DFT results

intermetallic Hf2Ti2Al3 (P6/mmm, hexagonal) was studied in PBEsol+DMFT, where its electronic heat capacity coefficient γ equals 9.751 mJ/(mol K²).

Within DFT (r2SCAN), the barium americium iridium oxide Ba2AmIrO6 (Fm-3m, cubic) is found to have an energy above hull of 0.0 meV/atom, a cohesive energy of 5.53 eV/atom, a states at Fermi level of 0.24 per eV per atom, an unenhanced Sommerfeld coefficient of 5.6 mJ/(mol K²), a density of 8.99 g/cm³ and a formation energy with spin-orbit coupling of -2.533 eV/atom.

the copper germanide CuGe (P63/mmc, hexagonal) was studied in DFT (r2SCAN), where its energy above hull equals 119 meV/atom, its cohesive energy equals 3.77 eV/atom, its states at Fermi level equals 0.32 per eV per atom, its unenhanced Sommerfeld coefficient equals 1.52 mJ/(mol K²) and its density equals 7.41 g/cm³.

intermetallic Sr3In5 (Cmcm, orthorhombic) was studied in DFT (r2SCAN), where its energy above hull equals 3 meV/atom, its cohesive energy equals 2.78 eV/atom, its states at Fermi level equals 0.28 per eV per atom, its unenhanced Sommerfeld coefficient equals 5.28 mJ/(mol K²) and its density equals 5.54 g/cm³.

Within r2SCAN+rVV10, harmonic, Ag2HgGeTeS3 (Cm, monoclinic) is found to have a top of the phonon spectrum by r2SCAN of 387 cm⁻¹, a vibrational entropy at 298 K by r2SCAN of 332.8 J/(mol K), a most imaginary phonon (negative, or 0 if there is none) by r2SCAN of 0 cm⁻¹, a root-mean-square displacement of Ge along one axis at 0 K by r2SCAN of 0.0436 Å, a mean frequency of Ge's vibrations by r2SCAN of 195 cm⁻¹ and a mean force constant of Ge by r2SCAN of 214 N/m.

intermetallic MgYCo2Cu2 (Imm2, orthorhombic) was studied in PBEsol+DMFT, where its electronic heat capacity coefficient γ equals 40.914 mJ/(mol K²).

intermetallic MnPdPtGa (I-4m2, tetragonal) was studied in DFT (r2SCAN), where its energy above hull equals 54 meV/atom, its cohesive energy equals 4.62 eV/atom, its states at Fermi level equals 0.29 per eV per atom, its unenhanced Sommerfeld coefficient equals 2.68 mJ/(mol K²), its density equals 12.04 g/cm³ and its formation energy with spin-orbit coupling equals -0.638 eV/atom.

Within DFT (r2SCAN), intermetallic Ni7Pt (Fm-3m, cubic) is found to have an isochoric heat capacity (50 K) of 36.0 J/(mol K), an isochoric heat capacity (100 K) of 110.4 J/(mol K), an isochoric heat capacity (200 K) of 168.8 J/(mol K), an isochoric heat capacity (298 K) of 184.8 J/(mol K), an isochoric heat capacity (600 K) of 196.0 J/(mol K) and an isochoric heat capacity (1000 K) of 198.4 J/(mol K).

Within DFT (r2SCAN), MnTi2Se4 (C2/m) is found to have an energy above hull of 0.0 meV/atom, a cohesive energy of 4.49 eV/atom, a states at Fermi level of 0.23 per eV per atom, an unenhanced Sommerfeld coefficient of 3.85 mJ/(mol K²) and a density of 5.39 g/cm³.

the titanium germanide Ti3Ge (Pm-3n, cubic) was studied in PET-OMAD-S (machine-learned potential), where its lowest optical phonon at the zone centre (negative if imaginary) equals 129.9 cm⁻¹, its mean linear thermal expansion coefficient at 300 K equals 10.61 10⁻⁶/K, its mean Grüneisen parameter at 300 K equals 1.476, its heat capacity at constant pressure at 300 K equals 95.16 J/(mol K) and its entropy at 298.15 K equals 123.20 J/(mol K).

Within DFT (PBEsol), Ca2PI (R-3m, rhombohedral) is found to have an entropy at 298.15 K of 144.20 J/(mol K).

Within DFT (r2SCAN), intermetallic Ca2TaIr4Ga3 (P-4m2, tetragonal) is found to have an energy above hull of 63 meV/atom, a cohesive energy of 5.56 eV/atom, a states at Fermi level of 0.41 per eV per atom, an unenhanced Sommerfeld coefficient of 9.7 mJ/(mol K²), a density of 11.05 g/cm³ and a formation energy with spin-orbit coupling of -0.638 eV/atom.